Ga₂CaSe₂S₂ in No. 66 / DFT (r2SCAN) / electric field gradient V_zz at Ca: -1.49 ×10²¹ V/m² / asymmetry parameter of the electric field gradient at Ca: 0.35 / magnitude of C_Q(Ca): 1.47 MHz / highest ν_NQR(Ca): 0.311 MHz / electric field gradient V_zz at Ga: 2.86 ×10²¹ V/m² / asymmetry parameter of the electric field gradient at Ga: 0.96
BiSnPdBa in No. 63 / r²SCAN+rVV10 / electric field gradient V_zz at Ba: 2.34 ×10²¹ V/m² / asymmetry parameter of the electric field gradient at Ba: 0.88 / magnitude of C_Q(Ba): 13.4 MHz / highest ν_NQR(Ba): 7.50 MHz / electric field gradient V_zz at Pd: 1.60 ×10²¹ V/m² / asymmetry parameter of the electric field gradient at Pd: 0.75
SnZrSb in No. 70 / DFT (r2SCAN) / electric field gradient V_zz at Zr: -5.33 ×10²¹ V/m² / asymmetry parameter of the electric field gradient at Zr: 0.59 / magnitude of C_Q(Zr): 22.7 MHz / highest ν_NQR(Zr): 6.42 MHz / electric field gradient V_zz at Sn: -35.5 ×10²¹ V/m² / asymmetry parameter of the electric field gradient at Sn: 0.44
C₈H₁₂CuN₆O₄ in No. 2 / r²SCAN+rVV10 / electric field gradient V_zz at Cu: -7.53 ×10²¹ V/m² / asymmetry parameter of the electric field gradient at Cu: 0.54 / magnitude of C_Q(Cu): 40.1 MHz / highest ν_NQR(Cu): 21.0 MHz
RhY₆S₅ in No. 12 / DFT (r2SCAN) / electric field gradient V_zz at Rh: 2.32 ×10²¹ V/m² / asymmetry parameter of the electric field gradient at Rh: 0.41
Ni7P3 in R-3 / DFT (r2SCAN) / electric field gradient V_zz at P: -2.49 ×10²¹ V/m² / asymmetry parameter of the electric field gradient at P: 0.67
Ag₂Ge₃Te₄ in No. 12 / r²SCAN+rVV10 / electric field gradient V_zz at Ag: 2.66 ×10²¹ V/m² / asymmetry parameter of the electric field gradient at Ag: 0.55
CoSr₂RaO₅ in No. 140 / r²SCAN+U / electric field gradient V_zz at Co: -2.66 ×10²¹ V/m² / asymmetry parameter of the electric field gradient at Co: 0.00 / magnitude of C_Q(Co): 27.1 MHz / highest ν_NQR(Co): 5.80 MHz
Bi₁₂SiO₂₀ in No. 197 / DFT (r2SCAN) / electric field gradient V_zz at Bi: -55.0 ×10²¹ V/m² / asymmetry parameter of the electric field gradient at Bi: 0.43 / magnitude of C_Q(Bi): 561 MHz / highest ν_NQR(Bi): 92.2 MHz / electric field gradient V_zz at Si: 0.00 ×10²¹ V/m²
SrLaPdAu in Amm2 / DFT (r2SCAN) / electric field gradient V_zz at Sr: -2.18 ×10²¹ V/m² / asymmetry parameter of the electric field gradient at Sr: 0.05 / magnitude of C_Q(Sr): 16.1 MHz / highest ν_NQR(Sr): 2.68 MHz / electric field gradient V_zz at La: -3.03 ×10²¹ V/m² / asymmetry parameter of the electric field gradient at La: 0.74
ScFe3C in Pm-3m / DFT (r2SCAN) / electric field gradient V_zz at C: 0.12 ×10²¹ V/m² / asymmetry parameter of the electric field gradient at C: 0.00
MgMn₃O₁₃P₃ in No. 11 / r²SCAN+U / electric field gradient V_zz at Mg: -1.49 ×10²¹ V/m² / asymmetry parameter of the electric field gradient at Mg: 0.71 / magnitude of C_Q(Mg): 7.16 MHz / highest ν_NQR(Mg): 1.99 MHz
C12H18Cl3NO2Si2Ti in P-1 / r²SCAN+rVV10 / electric field gradient V_zz at N: 1.73 ×10²¹ V/m² / asymmetry parameter of the electric field gradient at N: 0.58 / magnitude of C_Q(N): 0.855 MHz / highest ν_NQR(N): 0.764 MHz / electric field gradient V_zz at Ti: 5.67 ×10²¹ V/m² / asymmetry parameter of the electric field gradient at Ti: 0.92
TiW3Fe8 in P3m1 / DFT (r2SCAN) / electric field gradient V_zz at Ti: 0.21 ×10²¹ V/m² / asymmetry parameter of the electric field gradient at Ti: 0.00 / magnitude of C_Q(Ti): 1.27 MHz / highest ν_NQR(Ti): 0.271 MHz
TcMg₂O₄ in No. 44 / DFT (r2SCAN) / electric field gradient V_zz at Tc: -11.1 ×10²¹ V/m² / asymmetry parameter of the electric field gradient at Tc: 0.22 / magnitude of C_Q(Tc): 34.7 MHz / highest ν_NQR(Tc): 5.76 MHz
Al₄Cu₈La in No. 139 / DFT (r2SCAN) / electric field gradient V_zz at La: 5.27 ×10²¹ V/m² / asymmetry parameter of the electric field gradient at La: 0.00 / magnitude of C_Q(La): 26.2 MHz / highest ν_NQR(La): 5.62 MHz / electric field gradient V_zz at Al: 0.83 ×10²¹ V/m² / asymmetry parameter of the electric field gradient at Al: 0.79
Cu4HfTe4 in I-42m / r²SCAN+rVV10 / electric field gradient V_zz at Hf: -3.46 ×10²¹ V/m² / asymmetry parameter of the electric field gradient at Hf: 0.00 / magnitude of C_Q(Hf): 282 MHz / highest ν_NQR(Hf): 60.4 MHz / electric field gradient V_zz at Te: -7.48 ×10²¹ V/m² / asymmetry parameter of the electric field gradient at Te: 0.38
KNa3(SeO3)2 in P-3 / DFT (r2SCAN) / electric field gradient V_zz at O: 13.7 ×10²¹ V/m² / asymmetry parameter of the electric field gradient at O: 0.05 / magnitude of C_Q(O): 8.48 MHz / highest ν_NQR(O): 2.54 MHz
AlIr₄Sr₂Si₃ in No. 115 / DFT (r2SCAN) / electric field gradient V_zz at Sr: 2.24 ×10²¹ V/m² / asymmetry parameter of the electric field gradient at Sr: 0.17 / magnitude of C_Q(Sr): 16.6 MHz / highest ν_NQR(Sr): 2.75 MHz / electric field gradient V_zz at Al: -0.53 ×10²¹ V/m² / asymmetry parameter of the electric field gradient at Al: 0.00
GaAg₅La₆ in No. 71 / DFT (r2SCAN) / electric field gradient V_zz at Ga: -0.72 ×10²¹ V/m² / asymmetry parameter of the electric field gradient at Ga: 0.97 / magnitude of C_Q(Ga): 2.98 MHz / highest ν_NQR(Ga): 1.71 MHz
Li4AlIrO6 in C2 / DFT (r2SCAN) / electric field gradient V_zz at Al: -0.29 ×10²¹ V/m² / asymmetry parameter of the electric field gradient at Al: 0.74 / magnitude of C_Q(Al): 1.04 MHz / highest ν_NQR(Al): 0.286 MHz
ZnNiCoY₂ in No. 44 / DFT (r2SCAN) / electric field gradient V_zz at Ni: 2.67 ×10²¹ V/m² / asymmetry parameter of the electric field gradient at Ni: 0.19 / magnitude of C_Q(Ni): 10.5 MHz / highest ν_NQR(Ni): 5.26 MHz / electric field gradient V_zz at Zn: 7.08 ×10²¹ V/m² / asymmetry parameter of the electric field gradient at Zn: 0.73
Ga₂Pd₃Ca₃ in No. 63 / DFT (r2SCAN) / electric field gradient V_zz at Ga: 3.19 ×10²¹ V/m² / asymmetry parameter of the electric field gradient at Ga: 0.73 / magnitude of C_Q(Ga): 13.2 MHz / highest ν_NQR(Ga): 7.16 MHz
Ga₃In₅Mg₃ in No. 189 / DFT (r2SCAN) / electric field gradient V_zz at Mg: 1.55 ×10²¹ V/m² / asymmetry parameter of the electric field gradient at Mg: 0.09 / magnitude of C_Q(Mg): 7.48 MHz / highest ν_NQR(Mg): 2.24 MHz / electric field gradient V_zz at Ga: -5.17 ×10²¹ V/m² / asymmetry parameter of the electric field gradient at Ga: 0.57
VKP₂O₇ in No. 14 / r²SCAN+U / electric field gradient V_zz at K: -1.32 ×10²¹ V/m² / asymmetry parameter of the electric field gradient at K: 0.38 / magnitude of C_Q(K): 1.92 MHz / highest ν_NQR(K): 0.983 MHz / electric field gradient V_zz at V: -8.77 ×10²¹ V/m² / asymmetry parameter of the electric field gradient at V: 0.12
C₁₅H₁₈O₃S in No. 4 / r²SCAN+rVV10 / electric field gradient V_zz at S: -1.27 ×10²¹ V/m² / asymmetry parameter of the electric field gradient at S: 0.41 / magnitude of C_Q(S): 2.13 MHz / highest ν_NQR(S): 1.10 MHz
Ni₆Sc₁₂P in No. 204 / DFT (r2SCAN) / electric field gradient V_zz at Sc: -2.82 ×10²¹ V/m² / asymmetry parameter of the electric field gradient at Sc: 0.90 / magnitude of C_Q(Sc): 15.0 MHz / highest ν_NQR(Sc): 2.93 MHz / electric field gradient V_zz at Ni: -8.97 ×10²¹ V/m² / asymmetry parameter of the electric field gradient at Ni: 0.85
ScPdAu in Cmcm / DFT (r2SCAN) / electric field gradient V_zz at Sc: 1.98 ×10²¹ V/m² / asymmetry parameter of the electric field gradient at Sc: 0.73 / magnitude of C_Q(Sc): 10.5 MHz / highest ν_NQR(Sc): 2.13 MHz / electric field gradient V_zz at Pd: 6.05 ×10²¹ V/m² / asymmetry parameter of the electric field gradient at Pd: 0.63
In₂YSr in No. 123 / DFT (r2SCAN) / electric field gradient V_zz at Sr: -2.24 ×10²¹ V/m² / asymmetry parameter of the electric field gradient at Sr: 0.00 / magnitude of C_Q(Sr): 16.5 MHz / highest ν_NQR(Sr): 2.75 MHz / electric field gradient V_zz at Y: 4.53 ×10²¹ V/m² / asymmetry parameter of the electric field gradient at Y: 0.00
LaCaGe₂ in No. 38 / DFT (r2SCAN) / electric field gradient V_zz at Ca: 0.52 ×10²¹ V/m² / asymmetry parameter of the electric field gradient at Ca: 0.07 / magnitude of C_Q(Ca): 0.509 MHz / highest ν_NQR(Ca): 0.109 MHz / electric field gradient V_zz at La: -4.96 ×10²¹ V/m² / asymmetry parameter of the electric field gradient at La: 0.35
SnUK₂Se₄ in No. 10 / r²SCAN+rVV10 / electric field gradient V_zz at Sn: 1.50 ×10²¹ V/m² / asymmetry parameter of the electric field gradient at Sn: 0.59
RhTaB₃ in No. 63 / DFT (r2SCAN) / electric field gradient V_zz at Ta: 9.63 ×10²¹ V/m² / asymmetry parameter of the electric field gradient at Ta: 0.22 / magnitude of C_Q(Ta): 738 MHz / highest ν_NQR(Ta): 157 MHz / electric field gradient V_zz at Rh: 4.59 ×10²¹ V/m² / asymmetry parameter of the electric field gradient at Rh: 0.20